Compound	Symmetry	Case	Theory	Remark	net magnetization [μB per atom]	lab value
Mn₂MoO₆	P4₂/mnm	-	r2SCAN+U	-	0.0	-
LaMn₁₂	I4/mmm	-	HSE06	-	3.6	-
CsK₂Yb(PO₄)₂	P-3m1	-	r2SCAN	-	0.1	-
cubic potassium antimonide	Fm-3m	-	r2SCAN+rVV10	-	0.0	-
Pb2MnO4	P-421c	-	AM05	in its own antiferromagnetic order	0.0	-
Sr₂Ir(OH)₈	P2₁/c	-	r2SCAN	-	0.1	-
Ba2MnBr6	P21/c	-	r2SCAN+U+rVV10	-	0.0	-
Ni₃BeZn₂	P-3m1	-	r2SCAN	the magnetic order is undecided	0.1	-
BiCuF6	C2/m	-	r2SCAN+rVV10	-	0.0	-
Sr2Hf3O8	C2/m	-	PBE0	-	0.0	-
Ba3Mo2O2(PO4)4	P-1	-	r2SCAN+U	-	0.1	-
Ru2O3(SO3)	P21	-	r2SCAN+rVV10	-	0.0	-
Rb₂PdBr₅	P4/mmm	-	r2SCAN+rVV10	-	0.0	-
SmNi2Zn9	I41/amd	-	r2SCAN	4f moments left out	0.0	-
BaHg₃Po₄	I-42m	-	r2SCAN+rVV10	-	0.0	-
TlYbInTe₃	Cmcm	-	r2SCAN+rVV10	-	0.0	-
Li₃ZrV₂S₆	C2/m	-	r2SCAN	-	0.0	-
ScNiPdPt	Pmmm	-	r2SCAN	-	0.1	-
SrMn₂As₂	P-3m1	-	LDA	in its own antiferromagnetic order	0.0	-
LiVO₃ (lithium metavanadate)	P-1	-	r2SCAN	-	0.0	-
PdSbSe	P213	-	r2SCAN	-	0.0	-
BiSc₂O₅	Immm	-	r2SCAN+rVV10	the magnetic order is undecided	0.0	-
Y₂CrPt₉	P4/mmm	-	r2SCAN	-	0.0	-
GaAlSbAs	R3m	-	r2SCAN+rVV10	-	0.0	-
Fe2InBr6Cl2	P1	-	r2SCAN+U+rVV10	-	0.0	-
Fe₃Zn₅	P4/mmm	-	r2SCAN	-	1.0	-
ScNb₃C₄	Cmmm	-	r2SCAN	-	0.0	-
CaPdVO₅	P-1	-	r2SCAN	-	0.0	-
Ni₆PtSb	Fm-3m	-	r2SCAN	-	0.5	-
NaFeGe2O6	C2/c	(001) surface, 10.5 Å film	HSE06	not the ground state	0.5	-
Tl₂CaMnBr₆	R-3	-	r2SCAN+U+rVV10	-	0.0	-
Heusler TiCo2Al	Fm-3m	+3.6% biaxial strain in the (001) plane, other dimensions held	PBEsol	-	0.2	unstrained TiCo2Al (L2_1, Fm-3m): saturation moment per atom 0.175 μB